First-principles data

When a vacancy on the As sublattice (VAs) in CuAu-ordered AlGaAs2 in P-4m2, tetragonal (under the most favorable growth conditions for the defect) is calculated with r²SCAN with HSE06 band edges (remark: further charges may be stable), the E_form (EF at midgap) is 3.09 eV.
When CoSrN in Pnma, orthorhombic is calculated with r²SCAN, the EFG tensor eigenvalue Vzz for Sr is -5.32 ×10²¹ V/m², the EFG asymmetry parameter η at the Sr site is 0.30, the Sr quadrupolar coupling magnitude is 39.2 MHz, the highest ν_NQR(Sr) is 6.49 MHz, the EFG tensor eigenvalue Vzz for Co is -5.28 ×10²¹ V/m² and the EFG asymmetry parameter η at the Co site is 0.07.
We ran r²SCAN+rVV10 on the rhombohedral AlF3 (01-12)/rhombohedral Ga2O3 (10-11) interface, fit 2 and found that its work of separation (WoS) is 1.46 J/m², its minimum atom–atom distance between film and substrate is 1.87 Å and its interfacial dipole shift is 2.18 eV.
When WLi2SiN4 in I-4, tetragonal is calculated with r²SCAN, the electron effective mass mn* (density of states) is 0.95 mₑ, the effective density of states in the conduction band at 300 K is 2.3e+19 cm^-3, the energy offset of the second conduction band from the first is 0.83 eV, the hole eff. mass is 2.1 mₑ, the valence-band density-of-states effective mass is 7.3 mₑ and the effective density of states for holes at T = 300 K is 5e+20 cm^-3.